- MgZr2TiBi2 (Immm, orthorhombic): DFT-PBE volume of the conventional unit cell 276.7 Å³, number of atoms in the cell 12, volume per atom 23.06 Å³
- RhNiSi4 (R-3m, rhombohedral): r²SCAN+rVV10 volume of the conventional unit cell (hexagonal axes, 18 atoms) 250.2 Å³